First-principles data

tetragonal SrBrI (No. 129) / r²SCAN / volume of the unit cell: 210.9 Å³ / number of formula units Z: 2
rhombohedral Ge<sub>5</sub>Te<sub>6</sub> (No. 166) / r2SCAN+rVV10 / volume of the unit cell (hexagonal axes): 891.3 Å³ / number of atoms in the cell: 33